r²SCAN run on W4Ga (R-3m, #166) finished: total magnetic moment = 0.00 μB/formula unit
r²SCAN run on orthorhombic perovskite CaCoO3 (Pnma) finished: total magnetic moment = 0.00 μB/formula unit
PBE run on Ce2Ir5B2 (R-3m) finished: net moment = 0.00 μB/formula unit
rSCAN run on MoFeCu2 (Pmmm, #47) finished: magnetic moment per formula unit = 0.00 μB
r²SCAN run on Hf5TiC4 (C2/m) finished: total magnetic moment = 0.00 μB/formula unit
r²SCAN run on Mn2NiPtN (P4/mmm) finished: net magnetic moment = 0.00 μB per formula unit
r²SCAN+rVV10 run on Mn4Rh4Co3IrSi4 (P-43m) (remark: another spin order may be lower) finished: magnetic moment = 20.01 μB per formula unit
PBEsol run on wolframite-type manganese molybdate (remark: other calculations of this phase find no net moment) finished: net magnetic moment = 4.99 μB per formula unit
r²SCAN+rVV10 run on SnP3 (R-3m) finished: net moment = 0.00 μB/formula unit
r²SCAN run on BeGa2GeAs4 (I-42m, #121) finished: magnetic moment = 0.00 μB/formula unit
PBE run on Sr2RuSnO6 (I4/m, #87) (remark: another spin order may be lower) finished: total magnetic moment = 2.0 μB/formula unit
r²SCAN run on Nb5Ru4B (P-1) finished: total spin moment per formula unit = 0.00 μB